Computed values

According to HSEsol, orthorhombic SnGe₂Se₆ (Fdd2) has a unit cell volume (72 atoms) of 2183 Å³.